Ag$_{2}$Al$_{4}$Zn$_{3}$ in P3m1, No. 156 was studied in DFT-r2SCAN, where its unscreened plasma energy of free electrons equals 6.95 eV, its least unscreened plasma energy over polarisations equals 6.41 eV, its lowest plasmon equals 12.84 eV, its plasmonic quality −ε1/ε2 at 633 nm equals 2.4, its sunlight absorbed by an opaque piece equals 11 % and its daylight through a 10 nm film equals 12 %.